Computed values

SmZnPO [R-3m] by r²SCAN => lattice thermal conductivity along the most conductive direction at 300 K (BTE, r2SCAN) 10.71 W/(m·K)
tetragonal Ga2SnBi2 [#127] by r2SCAN+rVV10 => lightness in the CIE L*a*b* color space 92, a* value 0.00, b* value 1, C* value in CIELAB color space 1
tetragonal Zn5Ga8Al [#82] by r²SCAN => nearest-neighbour Zn–Ga distance 2.50 angstrom, shortest Ga–Ga distance 2.62 angstrom, nearest-neighbour Ga–Al distance 2.79 angstrom
orthorhombic ZnGaON [#26] by r²SCAN => Zn-projected mean phonon frequency 186 cm^-1, Ga-projected mean phonon frequency 233 cm^-1, O-projected mean phonon frequency 433 cm^-1, N-projected mean phonon frequency 598 cm^-1